BaGa4O7 (C2/c) was studied in HSE, where its computed direct band gap equals 4.25 eV and its computed Eg^SOC equals 4.25 eV. Within HSE, antiferroelectric NaCN (Pmmn) is found to have a computed direct band gap of 7.09 eV and a computed Eg^SOC of 6.85 eV.